InNbTe2O8 (Pca2_1) by r²SCAN → upper limit of the energy barrier to polarisation reversal 135 meV atom⁻¹, upper limit on the depth of the polar energy well 67.4 meV atom⁻¹, upper bound on the theoretical polarization switching field 74.5 MV/cm, excess energy of the non-polar reference phase over the polar crystal 101 meV atom⁻¹